Crystal; Symmetry; System; Functional; Calculated Eg [eV]; observed
α-gallium(III) nitride; -; +2% equibiaxial strain in (10-10); GLLB-SC; 2.72; unstrained GaN (hexagonal, P63mc): band gap = 3.44 eV (298 K)
Ca5LaGa6; Cmmm; -; r2SCAN; 0.00; -
AuPt4; C2/m, monoclinic; -; LDA; 0.00; -
Zn3MgSe2Te2; P3m1, trigonal; -; HSE06; 1.44; -
Ga6Ba5O14; Cmc21, orthorhombic; -; DD-RSH-CAM with spin-orbit coupling; 6.29; -
SnPdRuMg; F-43m, cubic; -; HSE06; 0.00; -
RhRuHfSc; P4mm, tetragonal; -; r2SCAN; 0.00; -
AgCuAl2Te4; I-4; -; DD-r2SCANH with spin-orbit coupling; 2.09; -
V2O3F3; P1, triclinic; -; r2SCAN+U; 1.19; -
AlInAuCuTe4; I-4, tetragonal; +0.8% equibiaxial strain in (110); HSE06; 0.72; -
InCaNaBr6; P-31c, trigonal; -; HSE06; 3.77; -
Ca2Ni2P; C2/c; -; r2SCAN; 0.00; -